{"formula": "AlB2-type chromium diboride", "xc": "HSEsol", "net moment per formula unit [μB]": 2.2}
{"formula": "GeRu2O6", "sg": "P-421m", "xc": "r2SCAN meta-GGA", "total magnetic moment [μB per formula unit]": 0.00}
{"formula": "Gd2CN2O2", "sg": "P-3m1", "xc": "vdW-DF2", "remark": "other calculations of this phase find no net moment", "total spin moment per formula unit [μB]": 14.0}
{"formula": "TbAgTe2", "sg": "P-421m", "xc": "HISS", "remark": "not the ground state", "magnetic moment [μB/formula unit]": 6.0}
{"formula": "Ba2PbO3", "sg": "P-1", "xc": "r²SCAN+rVV10", "magnetic moment [μB per formula unit]": 0.00}
{"formula": "TiBiFe2O6", "sg": "R3", "xc": "r²SCAN+rVV10", "remark": "not the ground state", "total magnetic moment [μB/formula unit]": 9.0}
{"formula": "barium tetrafluoroborate", "sg": "Fddd", "xc": "r2SCAN meta-GGA", "total magnetic moment per formula unit [μB]": 0.00}
{"formula": "mercury selenide", "sg": "C2/c", "xc": "r²SCAN+rVV10", "net magnetic moment [μB per formula unit]": 0.00}
{"formula": "ScMn2B6", "sg": "Immm", "xc": "LAK", "remark": "other calculations of this phase find no net moment", "total spin moment per formula unit [μB]": 3.75}
{"formula": "Cs2ClF3", "sg": "I4mm", "xc": "r2SCAN meta-GGA", "magnetic moment per formula unit [μB]": 0.00}
{"formula": "Li3ZnSi", "sg": "R3m", "xc": "r2SCAN meta-GGA", "magnetic moment [μB/formula unit]": 0.00}
{"formula": "Sr2CoReO6", "sg": "I4/m", "xc": "LAK", "remark": "doubtful; other calculations of this phase find no net moment", "magnetic moment [μB/formula unit]": 2.0}